First-principles data

| crystal | space group | theory | bulk elastic modulus [GPa] |
|---|---|---|---|
| LaRh2GeP | I4mm | PET-OMAD-S (machine-learned potential) | 129 |
| NaV2Co2Sb3 | P3m1 | r2SCAN meta-GGA | 68 |
| MnRuRhGe | F-43m | HSE06 hybrid DFT | 214 |
| Ca2RuO4 (dicalcium ruthenate) | P2_1/c | r2SCAN meta-GGA | 139 |
| 3R-silver nickelate | - | r2SCAN+U | 155 |
| In5SiS4 | I4/m | PET-OMAD-S (machine-learned potential) | 61 |
| Ba2AgGaS4 | P21/c | r2SCAN+rVV10 | 50 |
| RbK2(CO3)F | C2 | r2SCAN meta-GGA | 32 |